Computed values

r2SCAN+rVV10 with HSE06 band edges run on cubic ZnS (110)/orthorhombic LaFeO3 (001) interface, lattice match 2 finished: valence band offset of ZnS with respect to LaFeO3 = 1.10 eV, conduction band offset of ZnS with respect to LaFeO3 = 0.846 eV
r2SCAN with HSE06 band edges run on Ag on amorphous HfO2 (remark: a learned potential made the glass; doubtful) finished: EF − Ev at the interface = 3.869 eV
MACE-MPA-0 (machine-learned potential) run on monoclinic Sc5SiS5 [C2/m, No. 12] finished: volume per atom = 19.7 A^3/atom
r2SCAN+rVV10 run on orthorhombic BiTaO4 (010)/orthorhombic Ta3N5 (001) junction, lattice match 2 finished: work of separation = 1.49 J/m2, smallest cross-interface atomic separation = 1.97 Å, interfacial dipole = -0.934 eV